First-principles data

When N2O2Sr2U (I4/mmm, No. 139) is calculated with r²SCAN, the zz component of the O electric-field-gradient tensor in its principal axis system is -2.06 ×10²¹ V/m², the ηQ(O) is 0.00, the abs(CQ) for O is 1.27 MHz, the position of the highest-frequency peak in the oxygen NQR spectrum is 0.382 MHz, the zz component of the N electric-field-gradient tensor in its principal axis system is -0.95 ×10²¹ V/m² and the ηQ(N) is 0.36.

We ran r2SCAN+rVV10 on BeLi2SiTe4 (I-4, No. 82) and found that its constant-volume specific heat (Cv, 298 K) is 0.315 J/g·K.

We ran r2SCAN+U on F6MnSi (R-3, No. 148) and found that its B0 is 27 GPa.

We ran r²SCAN on LiLaTh2N4 (Cmcm) and found that its abs(CQ) for La is 54.2 MHz, its position of the highest-frequency peak in the lanthanum NQR spectrum is 11.4 MHz, its zz component of the Th electric-field-gradient tensor in its principal axis system is 24.4 ×10²¹ V/m², its ηQ(Th) is 0.01, its abs(CQ) for Th is 1836 MHz and its position of the highest-frequency peak in the thorium NQR spectrum is 551 MHz.

When K5Np3O12 (P-62m) is calculated with r²SCAN, the calculated bandgap energy is 0.0 eV.

We ran r²SCAN on AgMg5Pt2 (Pbam, No. 55) and found that its reflectance at 450 nm is 67 %, its reflectance at 550 nm is 80 %, its reflectance at 633 nm is 84 % and its reflectance at 650 nm is 84 %.

When Ag2Mg2TeO6 (C2/m) is calculated with r²SCAN, the Ag 4d orbital occupancy per atom is 9.8, the DOS-weighted average of E − E_VBM over occupied Ag 4d states is -2.65 eV, the Te 5s orbital occupancy per atom is 0.7, the DOS-weighted average of E − E_VBM over occupied Te 5s states is -10.22 eV, the Te 5p orbital occupancy per atom is 1.2 and the DOS-weighted average of E − E_VBM over occupied Te 5p states is -6.31 eV.

We ran r²SCAN on RhSc2Zn3 (R-3m, No. 166) and found that its Sc 3d projected DOS at the Fermi level (states/eV per Sc atom) is 0.99, its Rh 4d projected DOS at the Fermi level (states/eV per Rh atom) is 0.70 and its Zn 3d projected DOS at the Fermi level (states/eV per Zn atom) is 0.022.